First-principles data

Compound; Space group; Case; Method; Remark; Result
Ge3TeSe2; P3m1; electrons; HSE06 + spin-orbit coupling; -; "absolute Seebeck coefficient S(T = 600 K) at doping level N = 1e+18 cm⁻³ -470 μV K⁻¹; absolute Seebeck coefficient S(T = 600 K) at doping level N = 1e+19 cm⁻³ -314 μV K⁻¹; absolute Seebeck coefficient S(T = 600 K) at doping level N = 1e+20 cm⁻³ -143 μV K⁻¹; absolute Seebeck coefficient S(T = 600 K) at doping level N = 1e+21 cm⁻³ -71 μV K⁻¹"
InP(100) with a Ta2Si overlayer; -; -; r2SCAN with HSE06 band edges; this method failed its lab check; "E_c − E_F at the interface 0.39 eV; E_F − E_v at the interface 0.94 eV"
La3NiPt2In3; #189; -; PBEsol + spin-orbit coupling; -; electron-phonon resistivity at 300 K 76 μΩ·cm
Ba2LaFeO6; Fm-3m; at 300 K; r2SCAN+U; -; "heat-carrier mean free path (median) 4.8 nm; v_median of heat-carrying phonons 2.4 km s⁻¹; median heat-carrier lifetime 2.6 ps"
HfO2(010) [Pbca]/Y2Ti2O7(100) interface; -; -; r2SCAN+rVV10; -; "ideal work of separation (W_sep) 2.16 J/m2; smallest cross-interface atomic separation 1.92 Å; interfacial dipole 0.375 eV"
Mg(VO)2(PO4)2; #12; T = 300 K; r2SCAN+U; -; "intragrain lattice thermal conductivity along a for a grain size of 100 nm 4.5 W/m-K; lattice thermal conductivity along the b axis within a single 100 nm grain 6.9 W/m-K; lattice thermal conductivity along the c axis within a single 100 nm grain 5.6 W/m-K"
SrCa2O3; #164; Cl incorporated on the O sublattice, 1b position, fractional coordinates 0, 0, 0.5; r2SCAN with HSE06 band edges; -; "E(0/+) - E_VBM 4.97 eV; E_CBM - E(0/+) 0.03 eV"
GaSiAsS; #156; T = 300 K; r2SCAN+rVV10; -; "cubic anharmonic force as a percentage of the harmonic force at classical thermal displacements 16; four-phonon percentage of the total scattering rate of heat-carrying phonons 10; wave-like tunneling share of κ_L in percent 0.00"
RbZnBP2O8; #2; T = 300 K; DFT-r2SCAN; -; "median group velocity of heat-carrying phonons along the direction of lowest thermal conductivity 1.4 km s⁻¹; median lifetime of heat-carrying phonons along the direction of lowest thermal conductivity 6.5 ps"
Ta2MoSi2C5; #156; -; v2-sregTM; -; near-Fermi-level density of states (DOS, window half-width ≈ 0.4 eV) 0.425 states/eV per atom
InGeAs; #44; -; r2SCAN+rVV10; -; total magnetic moment per atom 0.0 μ_B/atom
(001) La2FeCoSi2 surface; #115; outermost layer La, subsurface Si; DFT-r2SCAN; -; "magnetic moment within the atomic spheres of the uppermost Fe atoms 1.21 μB; magnetic moment within the atomic spheres of the uppermost Co atoms 0.96 μB"
ordered Zr0.5Ti0.5Ir2Zn; #123; -; DFT-r2SCAN; -; ΔH_f -0.8 eV atom⁻¹
Cs2RbMgF5; #71; -; DFT-r2SCAN; -; "magnitude of the Rb quadrupole coupling constant 21.9 MHz; highest Rb NQR frequency 11.0 MHz; V_zz(Mg) 0.48 ×10²¹ V/m²; asymmetry parameter η of the Mg EFG tensor 0.32; magnitude of the Mg quadrupole coupling constant 2.30 MHz; highest Mg NQR frequency 0.676 MHz"
ScRu2Sb; #225; -; DFT-r2SCAN; -; "position of the reflectivity dip 480 nm; reflectivity at the dip 40 %"
Cs2PuTa3O12; #166; -; DFT-r2SCAN; -; "ab-plane hole mass 1.9 mₑ; effective hole mass along the crystallographic c axis 34 mₑ"
Hf2TaCo; #123; -; DFT-r2SCAN; -; "spectral extent of optical hyperbolicity 0.00 eV; average interband ε₂ between 800 and 2500 nm 38"
Y6SbO12; R-3; -; DFT-r2SCAN; -; ΔH_f -3.4 eV atom⁻¹
CaAuGa2; #63; -; DFT-r2SCAN; -; "V_zz(Ca) 1.75 ×10²¹ V/m²; asymmetry parameter η of the Ca EFG tensor 0.53; magnitude of the Ca quadrupole coupling constant 1.73 MHz; highest Ca NQR frequency 0.360 MHz; V_zz(Ga) -2.91 ×10²¹ V/m²; asymmetry parameter η of the Ga EFG tensor 0.83"
CrGeWO6; #102; -; r2SCAN+U; -; "average Bader volume per Cr atom 7.7 Å^3; average Bader volume per Ge atom 6.1 Å^3; average Bader volume per W atom 9.6 Å^3; average Bader volume per O atom 11.4 Å^3"
BaBi2Ta2O9; I4/mmm; electrons; HSE06 + spin-orbit coupling; -; "absolute Seebeck coefficient S(T = 300 K) at doping level N = 1e+18 cm⁻³ -534 μV K⁻¹; absolute Seebeck coefficient S(T = 300 K) at doping level N = 1e+19 cm⁻³ -338 μV K⁻¹; absolute Seebeck coefficient S(T = 300 K) at doping level N = 1e+20 cm⁻³ -162 μV K⁻¹; absolute Seebeck coefficient S(T = 300 K) at doping level N = 1e+21 cm⁻³ -28 μV K⁻¹"
Mg3Ta6O11; #164; -; DFT-r2SCAN; -; "maximum phonon wavenumber 728 1/cm; frequency of the highest longitudinal optical (LO) mode at the Γ point 726 1/cm; average phonon frequency 357 1/cm; Debye temperature θ_D from the average phonon frequency 685 K; largest phonon DOS gap 0 1/cm; ZPVE 66.4 meV per atom"
rhombohedral trimethylindium (C3H9In); -; -; r2SCAN+rVV10; -; "V_zz(In) 50.9 ×10²¹ V/m²; asymmetry parameter η of the In EFG tensor 0.16; magnitude of the In quadrupole coupling constant 950 MHz; highest In NQR frequency 158 MHz"
cubic CuI(110)/NbFeSb(110) interface, coincidence cell 2; -; -; r2SCAN+rVV10; -; "ideal work of separation (W_sep) 1.32 J/m2; smallest cross-interface atomic separation 2.44 Å; interfacial dipole 0.245 eV"
(10-11) CaMg2P2O8 surface; #147; slab thickness = 3.8 Å; DFT-r2SCAN; -; E_vac − E_VBM 7.5 eV
SrLuCuS3; #63; holes; r2SCAN + spin-orbit coupling; -; "absolute Seebeck coefficient S(T = 900 K) at doping level N = 1e+18 cm⁻³ 724 μV K⁻¹; absolute Seebeck coefficient S(T = 900 K) at doping level N = 1e+19 cm⁻³ 526 μV K⁻¹; absolute Seebeck coefficient S(T = 900 K) at doping level N = 1e+20 cm⁻³ 332 μV K⁻¹; absolute Seebeck coefficient S(T = 900 K) at doping level N = 1e+21 cm⁻³ 153 μV K⁻¹"
C20H20N2NiO10; #2; -; DFT-HSE06; -; computed electronic band gap 3.7 eV
Sr2ScO3I; #129; -; r2SCAN + spin-orbit coupling; -; "valence-band spin splitting 0.00 meV; linear spin-splitting coefficient for holes 0.00 eV Å; conduction-band spin splitting 0.00 meV; CB spin-splitting coefficient α 0.00 eV Å"
Y11Nb3O24; P1; -; DFT-r2SCAN; -; atomic volume 13 Å^3/atom
Cu2Al3; #164; -; DFT-PBEsol; -; ΔH_f -0.2 eV atom⁻¹
KCrSe2; #166; -; DFT-HSE06; -; computed smallest direct band-gap energy E_g,dir 2.18 eV
Ni5GaP; #123; (100)-plane biaxial strain: -1%; PET-OMAD-S (machine-learned potential); -; "strain-induced change in total energy 1.995 meV per atom; half-trace of the in-plane stress tensor (compression negative) -2.921 GPa"